Simulation summary

Within r2SCAN with HSE06 band edges, Sr₂Al₂O₅ [Ima2, orthorhombic] is found to have an E_C − E_F at the n-type dopability limit of 0.79 eV.
Ni₃Ge [P6₃/mmc, hexagonal] was studied in vdW-DF-cx, where its average DOS within approximately ±0.2 eV of the Fermi level equals 0.645 states/eV per atom.
Within r2SCAN+U, NiTaO(PO₄)₂ [Pnma, orthorhombic] is found to have a magnetization M of 0.00 μB/atom.
Within DFT (r2SCAN), Mg₂AlTi₉N₁₂ [R3m, rhombohedral] is found to have a rigidity modulus of 170 GPa and a Young's modulus of elasticity of 417 GPa.
Pd₆Ge₂Sb [P-62m, hexagonal] was studied in DFT (r2SCAN), where its reflectivity (450 nm) equals 52 %, its reflectivity (550 nm) equals 58 %, its reflectivity (633 nm) equals 58 % and its reflectivity (650 nm) equals 58 %.
Within r2SCAN+D3(BJ)+SOC, O [Cmme, orthorhombic] is found to have a conduction-band effective mass of 0.66 m₀.
ordered Sr₀.₅Ca₀.₅Au [Amm2, orthorhombic] was studied in DFT (r2SCAN), where its volume per atom equals 27.4 Å³ per atom.
ZrNbAs [P4/nmm] was studied in AM05, where its average DOS within approximately ±0.2 eV of the Fermi level equals 0.609 states/eV per atom.